Calculated properties

r2SCAN+rVV10 predicts that Ge<sub>7</sub>Sb<sub>2</sub>Se<sub>10</sub> (#8) has a volume of the unit cell (38 atoms) of 905.2 Å³ and a volume per atom of 23.82 Å³.

r2SCAN+SOC predicts that MoP<sub>2</sub> (#12) has a volume of the conventional unit cell (12 atoms) of 175.7 Å³.

PBEsol gives In<sub>5</sub>N<sub>4</sub>Sb (#82) a unit cell volume (20 atoms) of 362.8 Å³ and a volume per atom of 18.14 Å³.

MACE-MPA-0 (machine-learned potential) predicts that Sn<sub>2</sub>CdZnO<sub>6</sub> (#146) has a unit-cell volume (hexagonal axes) of 379.7 Å³ and a number of atoms in the cell of 30.

optB88-vdW gives SrGe (#11) a unit cell volume of 119.4 Å³ and a number of formula units Z of 2.

r2SCAN+rVV10 gives PdAs2 (Pnnm) a volume of the conventional unit cell (Z = 2) of 111.7 Å³.

PBEsol predicts that Al<sub>2</sub>GaIrSc<sub>3</sub>Ge<sub>2</sub> (#38) has a unit cell volume (Z = 2) of 307.2 Å³.

r2SCAN gives BiCuSr (#194) a unit cell volume (6 atoms) of 166.1 Å³.

PBE predicts that Sn<sub>2</sub>Au<sub>2</sub>CuAg (#63) has a unit cell volume (Z = 4) of 478.9 Å³ and a volume per atom of 19.95 Å³.

r2SCAN predicts that Co<sub>4</sub>CaCsP<sub>4</sub> (#123) has a cell volume V (Z = 1) of 176.3 Å³ and a volume per atom of 17.63 Å³.

r2SCAN+rVV10 predicts that W<sub>4</sub>Te<sub>2</sub>Se<sub>3</sub>S<sub>3</sub> (#160) has a unit cell volume (hexagonal axes) of 760.0 Å³ and a number of atoms in the cell of 36.

PBE gives AlTiSm<sub>2</sub>O<sub>6</sub> (#123) a volume of the unit cell (Z = 1) of 114.4 Å³.

r2SCAN gives SnIrZr (#190) a unit cell volume (Z = 6) of 345.8 Å³.

Stillinger-Weber (force field) gives Cd3ZnTe3Se (R3m) a volume of the conventional unit cell (hexagonal axes) of 741.0 Å³, a number of formula units Z of 3 and a volume per atom of 30.88 Å³.

SevenNet-l3i5 (machine-learned potential) predicts that PtLi7 (Fm-3m) has a unit cell volume (32 atoms) of 518.8 Å³ and a volume per atom of 16.21 Å³.

PET-OMAD-S (machine-learned potential) gives ordered GaAs<sub>0.5</sub>Sb<sub>0.5</sub> (#156) a unit cell volume of 204.5 Å³ and a number of atoms in the cell of 8.

SOGGA gives ordered W<sub>1.5</sub>Mo<sub>1.5</sub>Ru (#115) a cell volume (8 atoms) of 120.0 Å³.

MACE-MPA-0 (machine-learned potential) predicts that CuTi<sub>2</sub>As<sub>4</sub> (#115) has a cell volume of 117.3 Å³ and a number of atoms in the cell of 7.

r2SCAN gives AlIn<sub>2</sub>As<sub>3</sub> (#119) a unit cell volume (Z = 2) of 317.3 Å³.

PBE predicts that K<sub>2</sub>S<sub>2</sub>O<sub>7</sub> (#5) has a unit cell volume of 391.4 Å³ and a number of formula units Z of 2.

r2SCAN predicts that TiBa<sub>2</sub>Se<sub>4</sub> (#139) has a cell volume (14 atoms) of 407.2 Å³.

r2SCAN+rVV10 gives Th3GeTe2 (Fddd) a unit-cell volume (Z = 16) of 2913 Å³ and a volume per atom of 30.34 Å³.

PET-OMAD-S (machine-learned potential) gives SnSiGe<sub>5</sub>C (#8) a unit cell volume (Z = 2) of 325.0 Å³ and a volume per atom of 20.31 Å³.

PET-OMat-S (machine-learned potential) gives Al4YBN6 (P3m1, no. 156) a conventional cell volume (Z = 1) of 132.0 Å³.

SevenNet-l3i5 (machine-learned potential) gives β-Y<sub>2</sub>Si<sub>2</sub>O<sub>7</sub> (#12) a cell volume V (Z = 2) of 295.4 Å³.

PBEsol gives SnTi<sub>2</sub>GeO<sub>8</sub> (#35) a unit cell volume (24 atoms) of 254.3 Å³.

r2SCAN gives Rh<sub>2</sub>CsAs<sub>2</sub> (#139) a unit cell volume (10 atoms) of 240.4 Å³ and a volume per atom of 24.04 Å³.

r2SCAN gives zinc-blende MgSe a unit-cell volume of 209.4 Å³ and a number of formula units Z of 4.

MACE-MPA-0 (machine-learned potential) predicts that TiSiC<sub>2</sub> (#186) has a unit cell volume of 94.83 Å³ and a number of atoms in the cell of 8.

PBEsol gives Nb<sub>2</sub>PbSrO<sub>6</sub> (#123) a unit cell volume (Z = 1) of 130.7 Å³ and a volume per atom of 13.07 Å³.

r2SCAN gives chalcopyrite BeSiN<sub>2</sub> a cell volume V of 133.1 Å³, a number of atoms in the cell of 16 and a volume per atom of 8.320 Å³.

HSE06+D3(BJ) predicts that TaOCl<sub>2</sub>Br (#12) has a volume of the conventional unit cell (20 atoms) of 468.9 Å³ and a volume per atom of 23.45 Å³.